Calculated properties

crystal; symmetry; system; experiment; theory; remark; result
Ag3C6CsK2; C2/m; -; -; r2SCAN+rVV10; doubtful: it includes the strain energy of another functional's geometry; formation enthalpy 0.3 eV atom⁻¹
In2Te8Zn5; I-4m2; -; -; r2SCAN+rVV10 and r2SCAN; signs depend on the cell's orientation; "piezoelectric coefficient d15 0.2 pC/N; piezoelectric coefficient d31 -0.3 pC/N"
Ba2Ir3RhSb4; P-4m2; -; -; DFT (r2SCAN); -; "magnetisation μ0M 0.035 T; spin polarization at the Fermi level 5 %"
AuO2Pd; C2/m; -; -; DFT (r2SCAN); -; "shear modulus μ 34.1 GPa; Young's modulus of elasticity 93.8 GPa; Poisson's ratio 0.38; ρ 10 g cm⁻³; bulk modulus of elasticity 116 GPa; AU 1.9"
Ir8Zr; I4/mmm; -; -; DFT (r2SCAN); -; formation enthalpy -0.3 eV atom⁻¹
B4Ir3La2Ru2; Fmmm; -; -; DFT (r2SCAN); -; "D(EF) with spin-orbit interaction 0.57 per eV per atom; cohesive energy Ec including the spin-orbit interaction 6.52 eV atom⁻¹"
HfI6Ru; P-31m; under biaxial strain of -0.75% in the (0001) plane; -; DFT (LDA); -; frequency of the lowest Γ-point optical mode (negative values denote imaginary frequencies) -50.95 cm⁻¹
Nb2V3Mo6; C2/m; -; -; DFT (r2SCAN); -; "stiffness coefficient c44 95.3 GPa; stiffness coefficient c55 106 GPa; stiffness coefficient c66 90.1 GPa; stiffness coefficient c15 23.8 GPa; stiffness coefficient c25 -28.2 GPa; stiffness coefficient c35 5.4 GPa"
PSbSr2Zn; P2_1/m; Zn-site vacancy, Δμ at the growth limit of lowest defect ΔHf; -; r2SCAN+rVV10 with HSE06 band edges; further charges may be stable; formation energy for EF in the middle of the band gap 1.28 eV
Zr3BP; Cmcm; -; -; DFT (r2SCAN); -; "principal EFG component Vzz at the B site 0.36 ×10²¹ V/m²; electric field gradient asymmetry η at the boron nucleus 0.39; abs(CQ) for B 0.358 MHz; highest nuclear quadrupole resonance frequency of boron 0.183 MHz; principal EFG component Vzz at the P site -2.73 ×10²¹ V/m²; electric field gradient asymmetry η at the phosphorus nucleus 0.29"
BiInO2Sr2Te3; Cm; -; -; r2SCAN+rVV10; -; me* 0.43 m₀
alpha-sodium aluminate; -; at T = 600 K; -; DFT (r2SCAN); -; "κL 10 W/m·K; phonon thermal conductivity of the isotopically pure crystal 10 W/m·K; lattice thermal conductivity at a grain size of 100 nm 8.9 W/m·K; lattice heat diffusivity 2.6 mm²/s; constant-volume heat capacity 4.03 MJ/(m³ K); heat-capacity-weighted relative anharmonic linewidth (% of phonon frequency) 2.6"
AcAlIO6; P312; -; -; hybrid DFT (HSE06); -; calculated smallest direct gap 3.57 eV
TlBS3; P21/c; electrons; -; HSE06+SOC; -; "Seebeck coefficient α for a doping density of 1e+18/cm³ at 300 K -510 μV K⁻¹; Seebeck coefficient α for a doping density of 1e+19/cm³ at 300 K -315 μV K⁻¹; Seebeck coefficient α for a doping density of 1e+20/cm³ at 300 K -144 μV K⁻¹; Seebeck coefficient α for a doping density of 1e+21/cm³ at 300 K -54 μV K⁻¹"
CrTa2Ti; P4/mmm; -; -; HISS+SOC; -; "near-Fermi-level density of states (DOS, window half-width ≈ 0.2 eV) 0.801 states/eV per atom; Fermi velocity averaged over the Fermi surface 4.083 10⁵ m/s"
ZrNbF6; Fm-3m; on the lattice of TiNbF6; -; DFT (LDA); doubtful: a missing or small moment may come from starting with too little spin, or none; near-Fermi-level density of states (DOS, window half-width ≈ 0.2 eV) 0.894 states/eV per atom
AsMn2PSr; I4mm; -; -; DFT (r2SCAN); -; "largest magnetic moment from the spin density integrated over an atomic sphere 3.73 Bohr magnetons; avg. spin splitting (VBM − 1 eV to VBM) 0.064 eV; splitting between spin-up and spin-down bands averaged over the bottom 1 eV of empty states 0.052 eV; energy by which the best altermagnetic configuration is favored over the best non-altermagnetic one 26 meV per magnetic atom"
N2PuU; R-3m; -; -; DFT (r2SCAN); -; D(EF) with spin-orbit interaction 1.19 per eV per atom
Hf2O6Ti; Pbcn; -; -; hybrid DFT (HSE06); -; "calculated smallest direct gap 5.14 eV; calculated energy gap including spin-orbit interaction 5.12 eV"
Ag2FeO8RbV2; P-3; -; -; r2SCAN+U and HSE06; -; static dielectric constant 12
3C-SiC; F-43m; P on C's site; SiC (phase not stated): defect level below the conduction band = 120 meV (for P, donor, cubic site); hybrid DFT (HSE06); further charges may be stable; (+/0) level's depth below the conduction band minimum 0.04 eV
HfC(100) with a TiAl3(112) overlayer; -; -; -; r2SCAN+rVV10; -; "work of separation 2.40 J m-2; shortest nearest-neighbor distance across the interface 2.06 Å; ΔΦ (film relative to the substrate) 0.24 eV"
W7Zr; P4/mmm; -; -; DFT (r2SCAN); -; V/N 16 Å3/atom
GaSb2Ti5; I4/mcm; -; -; DFT (r2SCAN); -; "wavelength of the reflectance dip 480 nm; reflectance at the local minimum of the reflection spectrum 41 %"